Simulation summary

Crystal	Space group	Case	Method	Remark	Result
Al2 Se4 Sr1	Cccm	lithium-for-strontium substitution (Li_Sr)	r2SCAN+rVV10 with HSE06 band edges	further charges may be stable	zero-phonon line for electron capture in charge state 0 3.49 eV; lattice reorganization energy λ (e⁻ capture, initial q = 0) 0.41 eV; mean energy of the phonons coupled to electron capture by a center of charge 0 33 meV; lower bound to the Huang-Rhys S factor for electron capture at a centre in charge state 0 12.2; classical nonradiative multiphonon (NMP) barrier for electron capture in charge state 0 5.78 eV; free-to-bound emission peak (radiative electron capture, initial q = 0) 3.08 eV
Be1 Hg1 Te2	I-42d	-	r2SCAN+rVV10	-	second-order elastic constant C11 75.9 GPa; second-order elastic constant C12 41.6 GPa; second-order elastic constant C13 40.5 GPa; second-order elastic constant C33 68.4 GPa; second-order elastic constant C44 32.1 GPa; second-order elastic constant C66 34.8 GPa
Br3 Cl4 H1 Rb8	R-3m	-	r2SCAN+rVV10	-	avg. Bader vol. (Rb) 29.9 Å3; avg. Bader vol. (H) 29.1 Å3; avg. Bader vol. (Br) 47.2 Å3; avg. Bader vol. (Cl) 40.5 Å3
Cu3SiS4	Pmn21	-	r2SCAN	-	mean Bader charge on copper atoms 0.60 e; mean Bader charge on silicon atoms 2.61 e; mean Bader charge on sulfur atoms -1.10 e